We ran PBEsol+D3(BJ) on AlBPSb in P3m1 and found that its unit cell volume (4 atoms) is 76.19 Å³.
When NbMoN2 in P-3m1 is calculated with AM05, the volume of the unit cell (Z = 1) is 40.48 Å³ and the volume per atom is 10.12 Å³.
When Mg2CdS3 in Cmc2_1 is calculated with r2SCAN+rVV10, the unit cell volume is 559.2 Å³ and the number of atoms in the cell is 24.
We ran GGA-PBEsol on CsNa2LaCl6 in R3 and found that its cell volume (hexagonal axes, 30 atoms) is 908.7 Å³.
When rhodochrosite (manganese carbonate) is calculated with HSE06 hybrid DFT, the volume of the conventional unit cell (hexagonal axes, Z = 6) is 311.1 Å³ and the volume per atom is 10.37 Å³.
We ran PBE+D3 on CuSn2ZnO4 in I4mm and found that its volume of the conventional unit cell (16 atoms) is 263.3 Å³.
When CsTlTi2O5 in Cm is calculated with HSEsol, the volume of the conventional unit cell (18 atoms) is 303.1 Å³.
When Pb3Zr2TiO9 in Amm2 is calculated with PBE+U, the unit cell volume is 428.9 Å³ and the number of formula units Z is 2.
When HfMoTi2O8 in Cmmm is calculated with SevenNet-l3i5 (machine-learned potential), the unit cell volume is 277.9 Å³, the number of formula units Z is 2 and the volume per atom is 11.58 Å³.
When Ta2Ir2Zn in P4/mbm is calculated with GGA-PBEsol, the cell volume V (10 atoms) is 164.8 Å³.
We ran WC on Nb3Se in Pm-3n and found that its cell volume V (8 atoms) is 135.6 Å³.
We ran r2SCAN+rVV10 on AgAsSe3 in Pna2_1 and found that its unit-cell volume is 542.0 Å³ and its number of atoms in the cell is 20.
When BaHfIr6Si4 in P6/mmm is calculated with PET-OMat-S (machine-learned potential), the conventional cell volume (12 atoms) is 201.4 Å³.
We ran r2SCAN meta-GGA on Heusler MnPd2Sb and found that its cell volume V is 269.0 Å³, its number of formula units Z is 4 and its volume per atom is 16.81 Å³.
We ran AM05 on Rh2ZnGe in P4/mmm and found that its unit cell volume (Z = 1) is 53.61 Å³ and its volume per atom is 13.40 Å³.
When SrLaAu3 in Cmcm is calculated with GGA-PBEsol, the conventional cell volume is 516.5 Å³ and the number of formula units Z is 4.
We ran r2SCAN+rVV10 on CsCdAuTe2 in Cmme and found that its volume of the conventional unit cell is 713.8 Å³ and its number of formula units Z is 4.
When CaMg in Pm-3m is calculated with r2SCAN meta-GGA, the unit cell volume (Z = 1) is 62.40 Å³.
We ran r2SCAN meta-GGA on Ca2In9Sn in P4/mmm and found that its unit-cell volume is 314.0 Å³ and its number of formula units Z is 1.
We ran EAM (force field) on Au5Ag in C2/m and found that its unit-cell volume is 202.6 Å³ and its number of formula units Z is 2.
We ran r2SCAN meta-GGA on cubic lanthanum oxyfluoride in F-43m and found that its unit-cell volume is 188.8 Å³ and its number of formula units Z is 4.
When VRe8 in I4/mmm is calculated with HSE03, the volume of the unit cell (18 atoms) is 260.8 Å³ and the volume per atom is 14.49 Å³.
When gaspéite (nickel carbonate) is calculated with GGA-PBEsol (remark: not the ground state), the volume of the conventional unit cell (hexagonal axes, 30 atoms) is 262.3 Å³ and the volume per atom is 8.744 Å³.
We ran GGA-PBEsol on Cs2ZnClI3 in Immm and found that its volume of the unit cell is 547.5 Å³, its number of atoms in the cell is 14 and its volume per atom is 39.11 Å³.
We ran MACE-MPA-0 (machine-learned potential) on Ga4Sn3Pb in I-42m and found that its unit cell volume is 392.9 Å³ and its number of formula units Z is 2.
When KTb2AgSe4 in Cmcm is calculated with r2SCAN+rVV10, the volume of the unit cell is 844.5 Å³ and the number of atoms in the cell is 32.
We ran r2SCAN+rVV10 on BaIn4Te7 in Pmn2_1 and found that its cell volume V (24 atoms) is 891.8 Å³.
We ran r2SCAN meta-GGA on CdHgZn2Se4 in P-42m and found that its volume of the conventional unit cell is 206.2 Å³ and its number of formula units Z is 1.
We ran r2SCAN meta-GGA on Nb6RuZn in Pm-3 and found that its unit-cell volume (8 atoms) is 135.9 Å³.
We ran r2SCAN+D3(BJ)-ATM on MoSiGe in P3_212 and found that its unit-cell volume is 126.1 Å³ and its number of atoms in the cell is 9.
We ran PET-OMat-S (machine-learned potential) on Sc2IrNi2Pt in P1 and found that its cell volume is 185.3 Å³ and its number of atoms in the cell is 12.
We ran r2SCAN meta-GGA on VMn2 in I4/mmm and found that its cell volume is 67.76 Å³, its number of atoms in the cell is 6 and its volume per atom is 11.29 Å³.